Simulation summary

crystal & space group & functional & ΔE$_{f}$ [eV atom⁻¹] \\
\hline
CdGaPS & R3m & r²SCAN & -0.63 \\
GdIr2Si2 & P4/nmm & r²SCAN & -1.12 \\